DFT results

[DFT-r2SCAN] tetragonal BaZr2As2O in P4/mmm: highest zero-field quadrupole resonance frequency of the O nuclei = 0.346 MHz
[DFT-r2SCAN] triclinic KIr(HF2)F4 in P1: highest zero-field quadrupole resonance frequency of the H nuclei = 0.049 MHz
[DFT-r2SCAN] Si(CN2)2 in Pn-3m: highest zero-field quadrupole resonance frequency of the N nuclei = 1.59 MHz
[DFT-r2SCAN] cubic LiCa4B3N6 in Im-3m: highest zero-field quadrupole resonance frequency of the N nuclei = 0.504 MHz
[DFT-r2SCAN] LaZrNi2As2 in P-3m1: highest zero-field quadrupole resonance frequency of the As nuclei = 0.676 MHz
[DFT-r2SCAN] cubic Ra2LuSbO6 in Fm-3m: highest zero-field quadrupole resonance frequency of the O nuclei = 1.50 MHz
[r2SCAN+U+rVV10] trigonal Cs2LiMnBr6 in P-3m1: highest zero-field quadrupole resonance frequency of the Br nuclei = 98.2 MHz